Simulation summary

Crystal, Symmetry, Functional, Unit cell volume (80 atoms) [Å³]
BiCoSi2, P2_1/m, r2SCAN+rVV10, 1427